First-principles data

Q: What does DFT-r2SCAN give for RbSrNb2O6 (P4/mmm)?
A: The volume of the unit cell is 131.5 Å³, the number of formula units Z is 1 and the volume per atom is 13.15 Å³.

Q: What does DFT-r2SCAN give for K3BaMgSn (Cmcm)?
A: The unit cell volume (Z = 4) is 1339 Å³.

Task: estimate the DFT-r2SCAN result for RaCa2O3 (P-3m1).
Answer: unit-cell volume (Z = 1) 99.90 Å³ and volume per atom 16.65 Å³

Task: estimate the DFT (LDA) result for NaSb2 (C2/m).
Answer: cell volume V (Z = 4) 367.9 Å³

Task: estimate the DFT-PBEsol result for Ti2Sn (P63/mmc).
Answer: unit cell volume (6 atoms) 106.2 Å³

Task: estimate the r²SCAN+U result for BaNi2TiO6 (C2/m).
Answer: unit-cell volume 450.0 Å³, number of atoms in the cell 40 and volume per atom 11.25 Å³

Task: estimate the PET-OMAD-S (machine-learned potential) result for Sn3SeTe2 (P-3m1).
Answer: unit cell volume 176.0 Å³, number of formula units Z 1 and volume per atom 29.34 Å³

Task: estimate the AM05 result for TiMo (Pm-3m).
Answer: unit cell volume 30.47 Å³, number of formula units Z 1 and volume per atom 15.24 Å³

Q: What does DFT-r2SCAN give for InCu3S2 (C2/m)?
A: The unit cell volume (24 atoms) is 428.5 Å³.

Q: What does vdW-DF-cx give for gamma-GaSe (R3m)?
A: The unit cell volume (hexagonal axes) is 293.6 Å³ and the number of formula units Z is 6.

Task: estimate the DFT-r2SCAN result for Ta5Re3Ni4 (P4/mmm).
Answer: volume of the unit cell (12 atoms) 174.7 Å³ and volume per atom 14.56 Å³

Q: What does r²SCANh give for Ra2AcTaO6 (Fm-3m)?
A: The cell volume V (Z = 4) is 697.6 Å³.

Task: estimate the revTPSS result for Ba5In4Te4S7 (Imm2).
Answer: unit cell volume 1274 Å³ and number of formula units Z 2

Q: What does DFT-r2SCAN give for Cd3Se2Te (P63mc)?
A: The volume of the conventional unit cell is 371.7 Å³ and the number of formula units Z is 2.

Task: estimate the rev-vdW-DF2 result for Ca2N (R-3m).
Answer: unit cell volume (hexagonal axes) 209.8 Å³ and number of atoms in the cell 9

Task: estimate the DFT-r2SCAN result for Y2MgS3 (P-3m1).
Answer: unit cell volume 120.7 Å³ and number of atoms in the cell 6

Q: What does DFT-PBE give for RbMnSe2 (I-4m2)?
A: The cell volume V (8 atoms) is 230.1 Å³ and the volume per atom is 28.76 Å³.

Q: What does r²SCAN+rVV10 give for K2NaCdCl5 (Cmc21)?
A: The volume of the unit cell is 955.1 Å³, the number of formula units Z is 4 and the volume per atom is 26.53 Å³.

Task: estimate the rev-vdW-DF2 result for mitrofanovite Pt3Te4 (R-3m).
Answer: unit cell volume (hexagonal axes, Z = 3) 501.5 Å³ and volume per atom 23.88 Å³

Q: What does DFT-r2SCAN give for Al (P-3m1)?
A: The unit cell volume is 80.35 Å³, the number of atoms in the cell is 5 and the volume per atom is 16.07 Å³.

Q: What does MACE-MPA-0 (machine-learned potential) give for LaCu2Si (R-3m)?
A: The unit cell volume (hexagonal axes, Z = 3) is 229.2 Å³.

Q: What does GFN1-xTB (tight binding) give for CTi2 (P-3m1)?
A: The unit cell volume is 38.02 Å³ and the number of atoms in the cell is 3.

Q: What does DFT-PBE give for PbTiO3 (R3m)?
A: The volume of the conventional unit cell (hexagonal axes) is 194.0 Å³ and the number of atoms in the cell is 15.

Q: What does r²SCAN+SOC give for antiperovskite Sr3NBi?
A: The unit cell volume (Z = 1) is 142.4 Å³.

Task: estimate the DFT-r2SCAN result for Cs8O (I4/m).
Answer: cell volume 1834 Å³, number of formula units Z 2 and volume per atom 101.9 Å³

Task: estimate the DFT (LDA) result for BiSbTeSe2 (R3m).
Answer: volume of the unit cell (hexagonal axes) 417.2 Å³, number of formula units Z 3 and volume per atom 27.82 Å³

Q: What does DFT-PBE give for Pd5NiGeSi2 (Amm2)?
A: The unit cell volume is 258.0 Å³ and the number of formula units Z is 2.

Q: What does DFT-r2SCAN give for NiCrF6 (R-3) (remark: not the ground state)?
A: The unit cell volume (hexagonal axes) is 272.0 Å³ and the number of atoms in the cell is 24.

Q: What does DFT-PBEsol give for FeB (Pnma)?
A: The cell volume is 61.87 Å³ and the number of formula units Z is 4.

Q: What does DFT-r2SCAN give for Y6PoO12 (R-3)?
A: The unit-cell volume (hexagonal axes, 57 atoms) is 794.6 Å³.

Task: estimate the WC result for NaLaHfSnO6 (R3).
Answer: cell volume V (hexagonal axes) 394.7 Å³ and number of formula units Z 3

Task: estimate the DFT-r2SCAN result for Fe2CoPd3Ni2 (R3m).
Answer: volume of the unit cell (hexagonal axes, 24 atoms) 307.4 Å³